Computed values

Ba2Cu2O5 in Pna21 by r²SCAN + spin-orbit coupling (remark: The undoped crystal's own electrons and holes change the coefficient by 10 μV/K or more up to 10¹⁹ per cm³ at 900 K, and the second set's often at heavier doping and lower temperature too. Those values, of which some even have their sign reversed, hang on the gap, and on giving electrons and holes the same relaxation time. r2SCAN usually makes a gap too narrow; The holes are so heavy that they may hop rather than move in bands, which the calculation assumes) -> intrinsic a-axis thermopower at 900 K -740 μV/K
Ca2Fe2O5 in Pnma by HSEsol -> spin magnetic moment μS on the iron atom 3.90 μ_B; vs experiment: ordered moment = 4.5 μB (for Fe, 4.2 K)
Ca2Cu4SnAs3 in P-4m2 by r2SCAN -> Cu 3d orbital occupancy per atom 9.8, normalized first moment of the occupied Cu 3d projected density of states about EF -3.25 eV, Sn 5s orbital occupancy per atom 1.6, normalized first moment of the occupied Sn 5s projected density of states about EF -7.30 eV, Sn 5p orbital occupancy per atom 3.0, normalized first moment of the occupied Sn 5p projected density of states about EF -3.52 eV
YNi6Si4 in P-6m2, (10-10) surface, ending in half a plane of Y over 2 Ni and, on the other side, ending in half a plane of Y over Ni by r2SCAN -> surface energy γ̄ (mean of top and bottom surfaces) 2.11 J/m², mean surface stress (fxx + fyy)/2 (tension positive) 1.3 N/m
Ca2GaAl in P4/mmm by r2SCAN -> intensity reflection coefficient at 450 nm 60 %, intensity reflection coefficient at 550 nm 53 %, intensity reflection coefficient at 633 nm 65 %, intensity reflection coefficient at 650 nm 64 %
La5Ni5Cu2 in C2/m by r2SCAN -> intensity reflection coefficient at 450 nm 55 %, intensity reflection coefficient at 550 nm 55 %, intensity reflection coefficient at 633 nm 57 %, intensity reflection coefficient at 650 nm 58 %
SrGeTeO6 in P312, Te-site Sb by r²SCAN with HSE06 band edges (remark: further charges may be stable) -> PL FWHM (300 K, electron capture, initial charge 0) 0.71 eV
Sc3AlN4 in R-3m, (0001) biaxial strain, ε = -1% by HSE06 -> computed lowest direct band-gap energy E_dir 2.580 eV
tetragonal cesium strontium chloride by HSE06 -> computed E_gap 6.67 eV
Tl2PdSe2 in Pbam by r²SCAN + spin-orbit coupling (remark: The undoped crystal's own electrons and holes change the coefficient by 10 μV/K or more up to 10²⁰ per cm³ at 300 K, up to 10²⁰ at 600 K and up to 10²¹ at 900 K, and the second set's often at heavier doping and lower temperature too. Those values, of which some even have their sign reversed, hang on the overlap, and on giving electrons and holes the same relaxation time. r2SCAN can close a real gap. HSE06 gives these bands a gap of 0.11 eV) -> S (undoped, τ ∝ 1/DOS, 300 K) 21 μV/K, S (undoped, τ ∝ 1/DOS, 600 K) 24 μV/K, S (undoped, τ ∝ 1/DOS, 900 K) 19 μV/K
1T-platinum disulfide by r²SCAN+rVV10 -> E_f -0.44 eV atom⁻¹; vs experiment: formation enthalpy = -26.64 kcal/mol (298 K)
Zr3TiN4 in I4/mmm, P substituting for N (next to 1 Ti and 5 Zr), 1 in 16 by BEEF-vdW -> substitution energy E_sub 3.20 eV
Ba2Cd2Sb3 in C2/m by r²SCAN+rVV10 shifted to the HSE06 gap -> computed optical absorption onset relative to Eg 0.04 eV, direct absorption edge (α = 10 μm⁻¹) 1.49 eV, direct optical absorption coefficient α at λ = 589 nm 20 per μm, ideal solar conversion efficiency of a 0.5 micron thick PV cell without phonon-assisted absorption 12.6 %
Ga8WO12Se2 in Pm by HSE06+D3 -> magnetic moment 0.00 Bohr magnetons per atom
Zr3Ru in Pm-3n by HSE06 -> DOS within ~0.2 eV of EF 0.995 states/eV per atom
ScInS2 in R3m by HSE06 + spin-orbit coupling -> undoped electrical conductivity over relaxation time at 600 K 0.0016 ×10¹⁸ per Ω m s, undoped electrical conductivity over relaxation time at 900 K 0.051 ×10¹⁸ per Ω m s
Zr4Ru in I4/m by HSE06 -> DOS within ~0.2 eV of EF 0.880 states/eV per atom
MgAs2O6 in P63/mcm, absolute temperature 300 K by r2SCAN -> median MFP of heat-carrying phonons 35 nm, median vg of heat-carrying phonons 4.7 km s⁻¹, median relaxation time of heat-carrying phonons 6.5 ps
Ca2Ni12As7 in P-6 by PBEsol -> superconducting gap parameter Δ 0.063 meV, London penetration depth λL 93 nm, superconducting coherence length 500 nm, γ (with electron-phonon mass enhancement) 52 mJ/(K² mol of formula units), total DOS at the Fermi level (both spins) 0.73 per eV per atom, plasma frequency 2.5 eV
MnAlO3 in P-1 by r²SCAN + spin-orbit coupling -> anisotropy constant K 2.07 MJ/m³, magnetocrystalline anisotropy (MCA) 0.61 meV per magnetic atom
CaLa2Rh4As3 in P-4m2 by r2SCAN -> unscreened Drude plasma energy 1.81 eV, unscreened plasma energy (minimum over polarisation directions) 1.74 eV, lowest plasmon energy ħω_pl 13.51 eV, solar absorptance of an opaque sample 51 %, luminous transmittance of a 10 nm thick film 20 %, spectral extent of optical hyperbolicity 0.00 eV
Ti2CS in P63/mmc by r2SCAN -> imaginary part of the interband dielectric function at 3 eV 9.7, imaginary part of the interband dielectric function at 5 eV 13
CdZnS2 in Pna21, In on Cd's site by DD-RSH-CAM (remark: further charges may be stable) -> (1-/1+) defect level above the top of the valence band 3.28 eV, (1-/1+) defect level below the bottom of the conduction band 0.05 eV
anatase (titanium dioxide), Ti-site Mg by HSE06 -> metastable (1-/0) defect level above the top of the valence band 1.30 eV, metastable (1-/0) defect level below the bottom of the conduction band 2.35 eV, metastable (2-/1-) defect level above the top of the valence band 0.93 eV, metastable (2-/1-) defect level below the bottom of the conduction band 2.72 eV